First-principles data

RbBeP [P6_3/mmc]
functional: r²SCAN
lowest optical phonon at the zone centre (negative if imaginary): 59.18 cm⁻¹
mean lattice thermal conductivity at 300 K: 12.81 W/(m K)
lattice thermal conductivity across the c axis at 300 K: 16.89 W/(m K)
lattice thermal conductivity along the c axis at 300 K: 4.653 W/(m K)
mean lattice thermal conductivity at 300 K with a single isotope of each element: 12.86 W/(m K)

L12 TiRh3
functional: PBEsol
lowest optical phonon at the zone centre (negative if imaginary): 171.6 cm⁻¹
electron-phonon coupling constant λ: 0.385
electrons' mean free path at 300 K: 7.220 nm

MgAl3 [I4/mmm], at the lattice parameters of VAl3
functional: PET-OMat-S (machine-learned potential)
lowest optical phonon at the zone centre (negative if imaginary): 226.0 cm⁻¹

ordered Sn0.4Si0.2Ge0.4 [Cm]
functional: PET-OMat-S (machine-learned potential)
lowest optical phonon at the zone centre (negative if imaginary): 43.60 cm⁻¹

Co2FeSi [Fm-3m]
functional: r²SCAN
lowest optical phonon at the zone centre (negative if imaginary): 265.2 cm⁻¹

HfTi2S6 [P-31m], biaxially strained by -1.5% in the (0001) plane, cell otherwise fixed
functional: rVV10
lowest optical phonon at the zone centre (negative if imaginary): 63.94 cm⁻¹

MgGa3O [Pm-3m]
functional: r²SCAN
lowest optical phonon at the zone centre (negative if imaginary): -238.1 cm⁻¹

Al4TiGeO10 [Amm2], at the lattice parameters of Al4HfTiO10
functional: r²SCAN
lowest optical phonon at the zone centre (negative if imaginary): 90.29 cm⁻¹

CdBe2S2Se [Imm2]
functional: r²SCAN
lowest optical phonon at the zone centre (negative if imaginary): 86.16 cm⁻¹
mean electronic relative permittivity: 5.573
long-wavelength refractive index (mean over directions): 2.361

Au3Cu5 [Cmmm], at 12 GPa
functional: PBEsol
lowest optical phonon at the zone centre (negative if imaginary): 70.37 cm⁻¹

PtZr2S3Se3 [P3m1]
functional: rVV10
lowest optical phonon at the zone centre (negative if imaginary): 23.26 cm⁻¹

Sc2InSb [R-3m]
functional: PBEsol
lowest optical phonon at the zone centre (negative if imaginary): 94.69 cm⁻¹

Cu2TlGaSe4 [I-42m]
functional: r²SCAN
lowest optical phonon at the zone centre (negative if imaginary): 49.39 cm⁻¹

hexagonal Sb2Te, (0001)-plane biaxial strain: +2%
functional: rVV10
lowest optical phonon at the zone centre (negative if imaginary): 25.76 cm⁻¹

HfMoSn2S8 [C2/m], (010)-plane biaxial strain: +0.75%
functional: PET-OMat-S (machine-learned potential)
lowest optical phonon at the zone centre (negative if imaginary): -33.84 cm⁻¹

Co2Pd2Ni3 [Cm]
functional: MACE-MPA-0 (machine-learned potential)
lowest optical phonon at the zone centre (negative if imaginary): 112.2 cm⁻¹

FeNi7 [Fm-3m]
functional: r²SCAN
lowest optical phonon at the zone centre (negative if imaginary): 149.8 cm⁻¹

NaMgBN2 [I-4m2]
functional: PBEsol
lowest optical phonon at the zone centre (negative if imaginary): 168.3 cm⁻¹
mean electronic relative permittivity: 3.081
long-wavelength refractive index (mean over directions): 1.755
birefringence (extraordinary less ordinary index): 0.233

ilmenite-type MgGeO3 [R-3]
functional: r²SCAN
lowest optical phonon at the zone centre (negative if imaginary): 210.4 cm⁻¹
mean lattice thermal conductivity at 300 K: 17.32 W/(m K)
lattice thermal conductivity across the c axis at 300 K: 18.63 W/(m K)
lattice thermal conductivity along the c axis at 300 K: 14.70 W/(m K)
mean lattice thermal conductivity at 300 K with a single isotope of each element: 17.81 W/(m K)

Cd3HgS3Se [R3m]
functional: PBEsol
lowest optical phonon at the zone centre (negative if imaginary): 32.88 cm⁻¹
mean lattice thermal conductivity at 300 K: 3.061 W/(m K)
lattice thermal conductivity across the c axis at 300 K: 2.942 W/(m K)
lattice thermal conductivity along the c axis at 300 K: 3.297 W/(m K)
mean lattice thermal conductivity at 300 K with a single isotope of each element: 3.096 W/(m K)

NiAgCo3 [Cm]
functional: EAM (force field)
lowest optical phonon at the zone centre (negative if imaginary): 109.6 cm⁻¹

ZrIrAuIn [F-43m]
functional: HSE06
lowest optical phonon at the zone centre (negative if imaginary): 31.34 cm⁻¹

Pd2AuCu3 [P4/mmm]
functional: HSE06
lowest optical phonon at the zone centre (negative if imaginary): 86.02 cm⁻¹

CoCuAl2 [Fm-3m]
functional: SevenNet-0 (machine-learned potential)
lowest optical phonon at the zone centre (negative if imaginary): 102.0 cm⁻¹

MgGa2 [P6/mmm]
functional: PBEsol
lowest optical phonon at the zone centre (negative if imaginary): 55.81 cm⁻¹

Ti2VAu [P4/mmm]
functional: SevenNet-0 (machine-learned potential)
lowest optical phonon at the zone centre (negative if imaginary): 101.5 cm⁻¹

ordered Sn0.25Ge0.625Si0.125 [P3m1]
functional: PET-OMat-S (machine-learned potential)
lowest optical phonon at the zone centre (negative if imaginary): 38.02 cm⁻¹

Ti6HfNb2In3 [Cmmm], +2.4% biaxial strain in the (001) plane, other dimensions held
functional: PET-OMat-S (machine-learned potential)
lowest optical phonon at the zone centre (negative if imaginary): 42.63 cm⁻¹

In2STe2 [Imm2]
functional: PBEsol
lowest optical phonon at the zone centre (negative if imaginary): 46.35 cm⁻¹
mean lattice thermal conductivity at 300 K: 2.105 W/(m K)
mean lattice thermal conductivity at 300 K with a single isotope of each element: 2.120 W/(m K)

ordered Rb0.5K0.5LiSe [P4mm], (110)-plane biaxial strain: -1.5%
functional: r²SCAN
lowest optical phonon at the zone centre (negative if imaginary): 77.21 cm⁻¹
mean electronic relative permittivity: 3.752
long-wavelength refractive index (mean over directions): 1.937

ZrPtPdMg [F-43m]
functional: SevenNet-0 (machine-learned potential)
lowest optical phonon at the zone centre (negative if imaginary): 54.90 cm⁻¹

Mg2ZnO3 [Cc], +2.4% biaxial strain in the (001) plane
functional: r²SCAN
lowest optical phonon at the zone centre (negative if imaginary): 125.1 cm⁻¹
mean electronic relative permittivity: 3.242
long-wavelength refractive index (mean over directions): 1.801